Calculated properties

| Crystal | Space group | System | Theory | Density of states within about 0.4 eV of the Fermi level [states/eV per atom] |
|---|---|---|---|---|
| orthorhombic GePtSc | Pnma, #62 | Au-for-Pt substitution (Au$_\text{Pt}$), 1 in 8 | GGA-PBEsol | 0.421 |